{"formula": "In3AlSe6", "sg": "R3", "case": "+1.5% biaxial strain in the (0001) plane", "xc": "r2SCAN", "lowest zone-center optical phonon frequency (negative if imaginary) [cm^-1]": 54.33}
{"formula": "LaZnF5", "sg": "C2/c, No. 15", "xc": "r2SCAN", "B [GPa]": 80.9}
{"formula": "CdCl2-type nickelous iodide", "sg": "R-3m, No. 166", "xc": "revTPSS", "remark": "it relaxed far from the starting structure", "theoretical band gap [eV]": 0.6, "measured": "optical gap 1.25 eV"}
{"formula": "In2AlNAs2", "sg": "P3m1, No. 156", "xc": "PBEsol", "lowest zone-center optical phonon frequency (negative if imaginary) [cm^-1]": 45.10}
{"formula": "hexagonal MoSe2 (0001)/tetragonal Tb2O2Te (101)", "xc": "r²SCAN+rVV10", "work per unit area to separate the interface into two free surfaces [J/m^2]": 0.51, "shortest film–substrate distance [angstrom]": 3.04, "interface dipole [eV]": 1.19}
{"formula": "MgCd3S3Se", "sg": "P3m1, No. 156", "xc": "PBEsol", "lowest zone-center optical phonon frequency (negative if imaginary) [cm^-1]": 32.99}
{"formula": "Pd2SnTe", "sg": "P-6m2, No. 187", "xc": "r2SCAN", "modulus of rigidity (G) [GPa]": 32.3, "Young's modulus (Y) [GPa]": 88.0, "lateral contraction ratio ν": 0.36, "ρ [g/cc]": 9.11, "B [GPa]": 107, "universal elastic anisotropy (AU)": 0.62}
{"formula": "tetragonal barium metatitanate", "sg": "P4mm, No. 99", "case": "-2.4% uniaxial strain along [110]", "xc": "HSE06", "theoretical minimum direct energy gap [eV]": 3.572, "measured": "unstrained BaTiO3 (tetragonal, P4mm): smallest direct gap 3.13 eV (single crystal, 298 K, from k^2 extrapolation, optical absorption edge)"}